DFT results

| Compound | Symmetry | Case | Method | Result |
|---|---|---|---|---|
| Sr2Ca(BO3)2 | No. 166 | - | r2SCAN | mean electron mass 0.55 electron masses |
| TiAuZnAl | No. 47 | - | r2SCAN | wavelength (dip in reflectance) 400 nm; reflectance (dip in reflectance) 39 % |
| K3Au5Tl | No. 74 | - | r2SCAN | states at Fermi level with spin-orbit coupling 0.29 per eV per atom |
| SrCaSn2Te4 | No. 10 | - | r2SCAN | hole mass (harmonic mean over directions) 0.278 m_e |
| Zr2Pd2Cu | No. 127 | - | r2SCAN | interband ε2 (0.5 eV) 65; interband ε2 (0.75 eV) 53; interband ε2 (1 eV) 34; interband ε2 (1.25 eV) 25; interband ε2 (1.5 eV) 20; interband ε2 (2 eV) 17 |
| MgScGa | P-62m | (10-10) surface, 12.0 Å film | PBEsol | surface energy 1.49 J/m² |
| Cd2MnS3 | No. 8 | - | r2SCAN shifted to the HSE06 gap | refractive index at 589 nm (at 50° from c) 2.38; refractive index at 589 nm (at 30° from b) 2.39; refractive index at 589 nm (at 29° from a) 2.41 |
| Ti2WAl | No. 123 | - | optPBE-vdW | density of states within about 0.2 eV of the Fermi level 0.619 states/eV per atom; mean Fermi velocity 3.822 10⁵ m/s; shear modulus (Hill average) 69.34 GPa; Young's modulus (Hill average) 178.9 GPa; elastic constant C11 226.7 GPa; elastic constant C12 114.4 GPa |
| LaAu12Al6 | R-3m | - | r2SCAN | quadrupole coupling size (Al) 3.23 MHz; highest NQR line (Al) 0.855 MHz |
| Pd3Cu | Pm-3m | - | rev-vdW-DF2 | lowest optical phonon at the zone centre (negative if imaginary) 148.5 cm⁻¹ |
| Cu2C3S3 | No. 2 | - | r2SCAN | highest mode slope 5.2 cm-1/GPa; highest mode Gruneisen parameter 0.16; least Gruneisen parameter of modes from 50 cm-1 -0.6; bulk modulus 46 GPa |
| Ag2Mo3OSe6 | P-62m | - | r2SCAN | volume 19.6 Å³ per atom |